DFT results

monolayer MoS2 channel with an a-Y0.9Ga0.1O1.5 dielectric by r²SCAN with hybrid band edges (remark: a learned potential made the glass; this method failed its lab check) => electron barrier 3.301 eV, hole barrier 0.289 eV
P63/mmc Mg(10-10) on P63mc AlN(10-10), fit 3 by r²SCAN+rVV10 with HSE06 band edges (remark: this method failed a lab check: a barrier's change between two metals on one substrate) => electron barrier 2.78 eV, hole barrier 2.87 eV [measured: Mg on AlN: Schottky barrier for electrons 1.64 eV (film, counter-electrode)]
Cu(111) on GaN(11−20) (wurtzite structure) by r²SCAN+rVV10 with HSE06 band edges => electron barrier 1.37 eV [measured: Cu on GaN: Schottky barrier for electrons 1.35 eV (film, 5e+17 carriers per cm³, 298 K, sputtered Cu, corrected for ideality factor 1.2, I-V)]
Pnma Ni2Si(101) on I4/mmm Ba4As2O(110) by r²SCAN+rVV10 with HSE06 band edges (remark: this method failed a lab check: a barrier's change between two metals on one substrate) => electron barrier 0.674 eV, hole barrier 0.458 eV
Au/ZnSe (110) by r²SCAN with HSE06 band edges (remark: this method failed a lab check: a barrier's change between two contacts on one III–V crystal; this method failed a lab check: a barrier's change between two nitrides or other such compounds on Si or Ge) => electron barrier 1.13 eV, hole barrier 1.17 eV [measured: Au on ZnSe: Schottky barrier for electrons 1.36 eV (300 K, vacuum cleaved, photoresponse), Schottky barrier for holes 1.34 eV (interface Fermi level relative to valence-band maximum)]
Zr5Te4 on β-Ga2O3(001) by r²SCAN with HSE06 band edges (remark: this method failed its lab check) => electron barrier -0.11 eV, hole barrier 4.30 eV
Im-3m Na(110) on C2/c Nb2O5(111) by r²SCAN+rVV10 with HSE06 band edges (remark: this method failed a lab check: a barrier's change between two metals on one substrate) => electron barrier 0.271 eV, hole barrier 3.84 eV
tetragonal PtS (112) covered by L12 NbIr3 (111) by r²SCAN+rVV10 with HSE06 band edges (remark: this method failed a lab check: a barrier's change between two metals on one substrate) => electron barrier 0.67 eV, hole barrier 0.89 eV
ErBi/Si (110) by r²SCAN with HSE06 band edges (remark: this method failed its lab check; 4f levels left out) => electron barrier 0.65 eV, hole barrier 0.47 eV
hexagonal GaN (10-10) covered by MAX-phase Ti2AlN (10-10) by r²SCAN+rVV10 with HSE06 band edges (remark: this method failed a lab check: a barrier's change between two metals on one substrate) => electron barrier 1.02 eV, hole barrier 2.18 eV
ZrNi3/6H-SiC (000-1) by r²SCAN with HSE06 band edges (remark: this method failed its lab check) => electron barrier 1.63 eV, hole barrier 1.28 eV
Pt3Sn (111)/polar orthorhombic hafnia-type ZrO2 (110) by r²SCAN+rVV10 with HSE06 band edges => electron barrier 2.70 eV